* Al₂TiGe (I4/mmm): r2SCAN C11 217 GPa, C12 105 GPa, C13 49.9 GPa, C33 226 GPa, C44 73.0 GPa, C66 124 GPa
* Sn₂InRh₂ (Pmmn): r2SCAN C11 184 GPa, C12 94.9 GPa, C13 103 GPa, C22 182 GPa, C23 96.7 GPa, C33 179 GPa
* V₅Ge (Cmmm): r2SCAN C44 85.7 GPa, C55 92.6 GPa, C66 56.7 GPa
* CrBiSe₂ (R3̄m): r²SCAN+rVV10 C11 103 GPa, C12 42.3 GPa, C13 33.4 GPa, C33 204 GPa, C44 6.0 GPa, C14 1.8 GPa
* Ba2PdSb2 (C2/m): r²SCAN+rVV10 C46 1.7 GPa
* NiAuSb4 (P21/c): r2SCAN C44 35.7 GPa, C55 36.5 GPa, C66 36.5 GPa, C15 -1.6 GPa, C25 0.3 GPa, C35 4.1 GPa
* GeN₄H₁₀F₆ (P2₁/c): r²SCAN+rVV10 C46 2.0 GPa
* Al₂Ir₂Fe₂ZrHf (P4̄m2): r2SCAN C11 376 GPa, C12 123 GPa, C13 133 GPa, C33 366 GPa, C44 126 GPa, C66 117 GPa
* Sc5ZrNi4 (P4/mmm): r2SCAN C11 170 GPa, C12 70.1 GPa, C13 69.2 GPa, C33 150 GPa, C44 48.7 GPa, C66 41.2 GPa
* MnSr₂O₃Cl (P4/nmm): r²SCAN+U C11 149 GPa, C12 70.9 GPa, C13 42.1 GPa, C33 67.4 GPa, C44 44.6 GPa, C66 80.8 GPa
* C₁₁H₁₃N₃O₉Zn (P1̄): r²SCAN+rVV10 C24 -6.3 GPa, C25 -4.3 GPa, C26 -19.2 GPa, C34 -13.8 GPa, C35 -9.7 GPa, C36 -1.9 GPa
* SrCa3Si4 (Pmm2): r2SCAN C11 119 GPa, C12 29.0 GPa, C13 27.4 GPa, C22 98.9 GPa, C23 31.6 GPa, C33 87.4 GPa
* GaZnY (P6₃/mmc): r2SCAN C11 186 GPa, C12 40.2 GPa, C13 48.0 GPa, C33 102 GPa, C44 69.6 GPa
* Hf₂ON₂ (P1): r2SCAN C24 0.7 GPa, C25 1.5 GPa, C26 -7.6 GPa, C34 0.3 GPa, C35 -1.1 GPa, C36 7.4 GPa
* DyAlO₃ (dysprosium aluminate) (Pnma): r2SCAN C11 319 GPa, C12 140 GPa, C13 135 GPa, C22 363 GPa, C23 150 GPa, C33 396 GPa
* Pd₂Ba₃As₃ (Cmcm): r²SCAN+rVV10 C44 32.3 GPa, C55 31.6 GPa, C66 20.1 GPa
* MoLaO₄ (Cmcm): r²SCAN+U C11 221 GPa, C12 31.8 GPa, C13 45.4 GPa, C22 146 GPa, C23 72.1 GPa, C33 106 GPa
* V₂YK₂RbO₈ (P3̄m1): r2SCAN C11 117 GPa, C12 33.3 GPa, C13 23.2 GPa, C33 76.9 GPa, C44 21.6 GPa, C14 -7.2 GPa
* CuPtZr₄ (I422): r2SCAN C11 178 GPa, C12 127 GPa, C13 100 GPa, C33 173 GPa, C44 32.8 GPa, C66 10.5 GPa
* FeNbO₄ (iron(III) niobate) (C2/m): r²SCAN+U C44 44.2 GPa, C55 48.6 GPa, C66 50.6 GPa, C15 -2.4 GPa, C25 -6.2 GPa, C35 6.5 GPa
* Sc5NCl8 (C2/m): r2SCAN C44 26.8 GPa, C55 34.9 GPa, C66 25.2 GPa, C15 -2.3 GPa, C25 -1.2 GPa, C35 -9.0 GPa
* ordered Hf₀.₈₇₅Zr₀.₁₂₅O₂ (P1): r2SCAN C45 21.4 GPa, C46 -0.3 GPa, C56 -0.3 GPa
* Pd₂RhZr₃ (Cmmm): r2SCAN C11 199 GPa, C12 134 GPa, C13 155 GPa, C22 169 GPa, C23 138 GPa, C33 159 GPa
* SnNi₂Y₂ (Cmmm): r2SCAN C11 111 GPa, C12 76.2 GPa, C13 84.2 GPa, C22 160 GPa, C23 54.4 GPa, C33 114 GPa